We ran HSE06 with spin–orbit coupling on tetragonal InBi (P4/nmm) and found that its undoped conductivity σ divided by scattering time τ at 300 K is 64 ×10¹⁸ per Ω m s, its undoped conductivity σ divided by scattering time τ at 600 K is 69 ×10¹⁸ per Ω m s and its undoped conductivity σ divided by scattering time τ at 900 K is 77 ×10¹⁸ per Ω m s.
When a B substitutional on C (BC) in monoclinic Ho<sub>2</sub>Si<sub>4</sub>CN<sub>6</sub> (P2<sub>1</sub>/c) is calculated with hybrid DFT (HSE06) (remark: 4f levels left out), the double donor level (+1/+2) above E<sub>v</sub> is 0.02 eV, the double donor level (+1/+2) below E<sub>c</sub> is 4.40 eV, the donor level (0/+1) above E<sub>v</sub> is 0.61 eV, the donor level (0/+1) below E<sub>c</sub> is 3.82 eV, the acceptor level (-1/0) above E<sub>v</sub> is 1.09 eV and the acceptor level (-1/0) below E<sub>c</sub> is 3.33 eV.
We ran r²SCAN+rVV10 on non-crystalline Ta-La-Al-O (cation ratio Ta:La:Al = 60:24:16) (remark: a learned potential made the glass) and found that its 300 K min. thermal conductivity (Cahill-Pohl) is 0.80 W/(m K), its high-temperature limit of the Cahill-Pohl minimum thermal conductivity is 0.87 W/(m K), its longitudinal sound velocity v<sub>l</sub> is 4.41 km s⁻¹ and its transverse sound velocity is 2.27 km s⁻¹.
We ran DFT (r2SCAN) on rhombohedral Rb<sub>3</sub>(B<sub>12</sub>H<sub>12</sub>)At (R-3m) and found that its 6p orbital population per At atom (occupied states) is 5.7 and its mean energy of the filled astatine 6p states measured from the valence band edge is -0.26 eV.